Calculated properties

With r²SCAN+U, we obtain for Mg24CrV5O30 (space group P-1, no. 2) (remark: the magnetic order is undecided) a net magnetic moment of 1.00 μB/formula unit.

With r²SCAN+U, we obtain for KSrFeAmO6 (space group F-43m, no. 216) a net magnetic moment of 8.0 μB/formula unit.

Calculations on BaSrRuSnO6 (space group I-4, no. 82) with PBE (remark: another spin order may be lower) yield a net magnetic moment of 2.01 μB/formula unit.

Calculations on Y2FeGa6 (space group Fm-3m, no. 225) with PBEsol yield a net magnetic moment of 1.62 μB/formula unit.

Calculations on Ag26W7O34 (space group C2, no. 5) with HSE06 yield a net magnetic moment of 0.00 μB/formula unit.

With PBE+D3(BJ), we obtain for V2W2Se7Te (space group P3m1) (remark: another spin order may be lower) a net magnetic moment of 1.72 μB/formula unit.

Calculations on SmCoGa (space group P4/nmm, no. 129) with PBEsol (remark: another spin order may be lower) yield a net magnetic moment of 5.96 μB/formula unit.

With r²SCAN, we obtain for Fe2AlGe (space group Fm-3m) a net magnetic moment of 0.00 μB/formula unit.

With r²SCAN+rVV10, we obtain for Ag2PtBr4 (space group Cmce, no. 64) a net magnetic moment of 0.00 μB/formula unit.

Calculations on MnCN2 (space group R-3m, no. 166) with r²SCAN yield a net magnetic moment of 0.00 μB/formula unit.

Calculations on ScSbSe3 (space group P2_1/c, no. 14) with r²SCAN+rVV10 yield a net magnetic moment of 0.00 μB/formula unit.

With PBEsol+SOC, we obtain for VO2(R) a net magnetic moment of 0.99 μB/formula unit.

With r²SCAN+rVV10, we obtain for Ag3SbTe3 (space group R3c) a net magnetic moment of 0.00 μB/formula unit.

With r²SCAN, we obtain for Ba3Sc2Te2O12 (space group P42/mcm) a net magnetic moment of 0.00 μB/formula unit.

Calculations on NbCr2Se5S (space group Cm, no. 8) with rev-vdW-DF2 (remark: another spin order may be lower) yield a net magnetic moment of 4.90 μB/formula unit.

With rSCAN, we obtain for brunogeierite (GeFe2O4) (remark: other calculations of this phase find no net moment) a net magnetic moment of 8.00 μB/formula unit.

With r²SCAN, we obtain for Sr2MgRuO6 (space group R-3, no. 148) a net magnetic moment of 2.0 μB/formula unit.

Calculations on CoNiCu4 (space group P3m1, no. 156) with PBEsol (remark: another spin order may be lower) yield a net magnetic moment of 2.10 μB/formula unit.

With r²SCAN, we obtain for CePt2O6 (space group P-31m, no. 162) a net magnetic moment of 0.00 μB/formula unit.

Calculations on Ru2IrCo2 (space group Cm, no. 8) with r²SCAN (remark: another spin order may be lower) yield a net magnetic moment of 4.40 μB/formula unit.

Calculations on FrRbRaSrBi2 (space group Pmc2_1, no. 26) with r²SCAN yield a net magnetic moment of 0.00 μB/formula unit.

With r²SCAN, we obtain for CaMgGeO4 (space group Pnma, no. 62) a net magnetic moment of 0.00 μB/formula unit.

Calculations on LuIn3O6 (space group P-3) with r²SCAN yield a net magnetic moment of 0.00 μB/formula unit.

With PBE0, we obtain for Hf3O4F4 (space group Cmmm, no. 65) a net magnetic moment of 0.00 μB/formula unit.